Simulation summary

Formula & Symmetry & Theory & ω$_{log}$ [meV] & λ-weighted rms phonon frequency √⟨ω²⟩ [meV] & λ⟨ω²⟩ [meV²] & Median phonon energy weighted by α²F(ω)/ω [meV] & Maximum phonon energy [meV] \\
\hline
cubic Li & Fm$\bar{3}$m & r2SCAN meta-GGA & 19 & 25 & 220 & 21 & 43 \\